Computed values

We ran PET-MAD-S 1.6 (machine-learned potential) on IrPdSi2 in Pmn21 and found that its cell volume is 115.3 Å³, its number of formula units Z is 2 and its volume per atom is 14.41 Å³. When cubic ScMnRh2 in No. 225 is calculated with r²SCAN+rVV10, the cell volume (16 atoms) is 240.6 Å³. When orthorhombic AgCu6O8 in No. 31 is calculated with DFT (r2SCAN), the cell volume is 352.8 Å³ and the number of formula units Z is 2. We ran DFT (r2SCAN) on tetragonal Pb4SSe2Te in No. 123 and found that its cell volume is 241.9 Å³ and its number of formula units Z is 1. We ran HISS on tetragonal HfPt6Al in No. 123 and found that its cell volume (Z = 1) is 121.6 Å³. We ran DFT (r2SCAN) on C54-titanium disilicide and found that its cell volume (24 atoms) is 335.0 Å³. We ran PBE+D3(BJ) on tetragonal ZnCdSe2 in No. 115 and found that its cell volume (4 atoms) is 101.2 Å³. We ran vdW-DF3-opt2 on hexagonal Hf5Sb4 in No. 193 and found that its cell volume is 387.3 Å³ and its number of formula units Z is 2.